Simulation summary

[DFT-r2SCAN] Cu4O(AsO4)2 (P-1): nearest neighbours (As–O) = 1.67 Å, nearest neighbours (Cu–O) = 1.91 Å
[DFT-r2SCAN] BaAg4In2Al (R-3m): nearest neighbours (Ag–Al) = 2.62 Å, nearest neighbours (Ag–In) = 2.72 Å, nearest neighbours (Ba–Ag) = 3.57 Å
[DFT-r2SCAN] hexagonal Cu6AgSn (P-6m2, no. 187): nearest neighbours (Cu–Cu) = 2.54 Å, nearest neighbours (Cu–Ag) = 2.68 Å, nearest neighbours (Cu–Sn) = 2.68 Å
[DFT-r2SCAN] orthorhombic CrCo3 (Pmmn, no. 59): nearest neighbours (Co–Co) = 2.46 Å, nearest neighbours (Cr–Co) = 2.50 Å
[r²SCAN+U] CsLiPuO3 (P21/m): nearest neighbours (Li–O) = 1.91 Å, nearest neighbours (Pu–O) = 2.12 Å, nearest neighbours (Cs–O) = 3.16 Å
[r²SCAN+rVV10] monoclinic ordered K1.5Na0.5PaTe3 (C2/m, no. 12): nearest neighbours (Pa–Te) = 3.10 Å, nearest neighbours (Na–Te) = 3.25 Å, nearest neighbours (K–Te) = 3.42 Å
[DFT-r2SCAN] orthorhombic AgCrSnS4 (Imma, no. 74): nearest neighbours (Cr–S) = 2.44 Å, nearest neighbours (Ag–S) = 2.46 Å, nearest neighbours (Sn–S) = 2.55 Å
[r²SCAN+U] triclinic La2ZnMoO6 (P-1, no. 2): nearest neighbours (Mo–O) = 2.00 Å, nearest neighbours (Zn–O) = 2.05 Å, nearest neighbours (La–O) = 2.38 Å